DFT results

PtCuLi2O4 (P2/m) by r2SCAN+U => sizes of spin moments (with spin-orbit coupling, Cu) 0.66 μB